Simulation summary

ICl₃ (P1̄, #2) | rVV10 | conventional cell volume (Z = 2): 238.3 Å³
SiTeS (P3₂21, #154) | r2SCAN | conventional cell volume (Z = 12): 1544 Å³ | volume per atom: 42.90 Å³
alpha-ZrSi | r2SCAN+rVV10 | conventional cell volume: 140.5 Å³ | number of formula units Z: 4
Sc₆Tl₂Sb₃Te₆ (P6₃/mcm, #193) | r2SCAN | conventional cell volume: 1050 Å³ | number of formula units Z: 2 | volume per atom: 30.88 Å³